{"formula": "La2Rh3Au", "sg": "R-3m", "xc": "r2SCAN", "calculated electronic band gap [eV]": 0.00}
{"formula": "YCuMnGe2", "sg": "I-4m2", "case": "-0.75% uniaxial strain along [110]", "xc": "MACE-MPA-0 (machine-learned potential)", "mean atomic volume [Å^3/atom]": 17.4}
{"formula": "antiferroelectric Pb2MgWO6", "xc": "r2SCAN", "mean force-constant self-term for Pb [N/m]": 98, "mean force-constant self-term for Mg [N/m]": 142, "mean force-constant self-term for W [N/m]": 615, "mean force-constant self-term for O [N/m]": 192}
{"formula": "LiScPtSi", "sg": "F-43m", "case": "+2% biaxial strain in the (001) plane", "xc": "WC", "strain energy per atom [meV atom⁻¹]": 5.904, "half-trace of the in-plane stress tensor (compression negative) [GPa]": 3.272}
{"formula": "IrSbP", "sg": "P2_1/c", "case": "(001) biaxial strain, ε = -1.5%", "xc": "r2SCAN", "calculated smallest direct gap [eV]": 1.175}
{"formula": "Cr5B3", "sg": "I4/mcm", "xc": "r²SCAN+rVV10", "spin magnetic moment of Cr [μ_B]": 0.00}
{"formula": "BiIn3S4", "sg": "Cc", "case": "hydrogen interstitial", "xc": "the study of a defect (r²SCAN+rVV10, against HSE06's band edges)", "formation energy of the defect with the Fermi level at mid-gap, under growth conditions that favour it [eV]": 0.58}
{"formula": "film of AlF3(01-12) [R-3c] on CdS(11-20) [P6_3mc]", "xc": "r²SCAN+rVV10 with HSE06 band edges", "valence-band offset (AlF3 minus CdS) [eV]": -4.91, "conduction-band offset (AlF3 minus CdS) [eV]": 3.64}
{"formula": "NaCaTa2O6", "sg": "Pmn21", "xc": "r2SCAN", "transparency bandwidth above the lowest plasmon energy [eV]": 3.14, "energy width of the hyperbolic regime [eV]": 0.00, "chroma C*": 24, "L*": 17, "CIELAB a*": 13, "b* value": -21}
{"formula": "La7Zr", "sg": "Fm-3m", "xc": "r2SCAN", "La 5d orbital occupancy per atom": 2.4, "centre of gravity of the occupied La 5d states with respect to the Fermi energy [eV]": -0.96, "La 4f orbital occupancy per atom": 0.1, "centre of gravity of the occupied La 4f states with respect to the Fermi energy [eV]": -0.60, "Zr 4d orbital occupancy per atom": 2.7, "centre of gravity of the occupied Zr 4d states with respect to the Fermi energy [eV]": -0.86}
{"formula": "Ba3ScRhO6", "sg": "R-3c", "xc": "r2SCAN", "ΔH_f [eV per atom]": -2.77}
{"formula": "Y3Au2In", "sg": "P4/mmm", "xc": "r2SCAN", "principal EFG component V_zz at the In site [×10²¹ V/m²]": -5.45, "electric field gradient asymmetry η at the indium nucleus": 0.00, "magnitude of C_Q(In) [MHz]": 102, "highest In NQR frequency [MHz]": 17.0}
{"formula": "Mg2ZnSeS2", "sg": "Cmc2_1", "case": "hydrogen interstitial, defect formation energy minimized over growth conditions", "xc": "r²SCAN with HSE06 band edges", "formation energy with the Fermi level at midgap [eV]": 1.94}
{"formula": "Cu2NiPSe4", "sg": "P1", "xc": "HSE06", "calculated minimum direct band gap [eV]": 0.56}
{"formula": "Ti3TaO8", "sg": "P-4m2", "case": "(201) surface plane", "xc": "r2SCAN", "surface formation energy [J m⁻²]": 0.97}
{"formula": "amorphous Ta67La33 oxide", "xc": "r²SCAN with HSE06's shift", "remark": "a learned potential made the glass", "calculated E_Tauc [eV]": 4.916, "index of refraction at 633 nm": 2.043}